In2Ga2S3Te [Cm]
functional: PBE+D3(BJ)
unit cell volume (32 atoms): 855.5 Å³
volume per atom: 26.73 Å³

argutite (germanium dioxide)
functional: DFT-PBEsol
cell volume V: 56.64 Å³
number of atoms in the cell: 6

In₃AlP₂As₂ [#8]
functional: DFT-PBEsol
volume of the conventional unit cell: 403.8 Å³
number of atoms in the cell: 16

ZrTi₃Se₈ [#65]
functional: MACE-MPA-0 (machine-learned potential)
cell volume (24 atoms): 585.8 Å³
volume per atom: 24.41 Å³

Al₄Te₂SeS [#156]
functional: SevenNet-l3i5+D3(BJ) (machine-learned potential)
unit-cell volume: 222.1 Å³
number of atoms in the cell: 8

cubic Laves phase NbBe₂
functional: DFT-PBE
volume of the conventional unit cell (24 atoms): 278.4 Å³

Mg3Cd3Zn4Sn2 [I4/mmm]
functional: HISS
unit cell volume: 484.5 Å³
number of atoms in the cell: 24
volume per atom: 20.19 Å³

Ti₂Sn₃O₁₀ [#113]
functional: MACE-MPA-0 (machine-learned potential)
volume of the conventional unit cell: 354.2 Å³
number of formula units Z: 2

MgPb₄Se₅ [#71]
functional: DFT-r2SCAN
volume of the unit cell (20 atoms): 556.4 Å³

NaSnSbTe₃ [#156]
functional: DFT-HSE06
conventional cell volume (6 atoms): 191.7 Å³

PuCm₆O₁₂ [#148]
functional: DFT-r2SCAN
cell volume V (hexagonal axes): 864.1 Å³
number of atoms in the cell: 57
volume per atom: 15.16 Å³

Sr2NbSnO6 [P4/mmm]
functional: DFT-r2SCAN
volume of the conventional unit cell: 134.0 Å³
number of formula units Z: 1

CuNi₂(PO₄)₂ [#2]
functional: r²SCAN+U
cell volume V (Z = 1): 142.1 Å³

LaCeMn2Al6 [Fm-3m]
functional: MACE-MPA-0 (machine-learned potential)
volume of the unit cell (Z = 4): 766.2 Å³
volume per atom: 19.16 Å³

ZrSi3C2Ge2 [P3m1]
functional: DFT (LDA)
conventional cell volume (8 atoms): 119.3 Å³

zirconium disilicide [#11]
functional: PET-MAD-S 1.6 (machine-learned potential)
unit cell volume: 100.5 Å³
number of formula units Z: 2

TaMo [#65]
functional: DFT-PBEsol
unit cell volume (4 atoms): 65.45 Å³

1T-palladium ditelluride
functional: AM05
unit cell volume (3 atoms): 72.23 Å³

Rb₂CuAlSb₂ [#59]
functional: r²SCAN+rVV10
unit cell volume (12 atoms): 391.2 Å³
volume per atom: 32.60 Å³

La4As3P [Cmmm]
functional: r²SCAN+rVV10
unit cell volume: 464.0 Å³
number of formula units Z: 2

Y₈CN₃ [#166]
functional: DFT-r2SCAN
volume of the conventional unit cell (hexagonal axes, 36 atoms): 779.0 Å³

PdPt2 [P63/mmc]
functional: DFT-r2SCAN
conventional cell volume: 91.02 Å³
number of formula units Z: 2

YCuOSe [#129]
functional: r²SCAN+rVV10
cell volume V (Z = 2): 129.3 Å³

Rh₅Be₃Zn₂ [#123]
functional: DFT-r2SCAN
cell volume (10 atoms): 116.9 Å³

GePo₃O₈ [#206]
functional: DFT-HSE06
unit-cell volume: 1249 Å³
number of formula units Z: 8

YVCu₂Te₄ [#10]
functional: PET-OMat-S (machine-learned potential)
unit-cell volume (Z = 1): 215.4 Å³
volume per atom: 26.93 Å³

tetragonal strontium zirconate
functional: SevenNet-l3i5 (machine-learned potential)
unit-cell volume: 287.9 Å³
number of atoms in the cell: 20

RuCuZn₂ [#225]
functional: PET-OMAD-S (machine-learned potential)
unit cell volume: 203.0 Å³
number of formula units Z: 4

cubic hafnium oxide
functional: DFT-r2SCAN
conventional cell volume: 127.5 Å³
number of formula units Z: 4

hP12-WB2 [P63/mmc]
functional: DFT (LDA)
volume of the conventional unit cell: 106.7 Å³
number of formula units Z: 4
volume per atom: 8.890 Å³

barium azide [#11]
functional: DFT-r2SCAN
cell volume V: 227.5 Å³
number of formula units Z: 2

VCr4Al [F-43m]
functional: DFT-r2SCAN
conventional cell volume (Z = 4): 297.4 Å³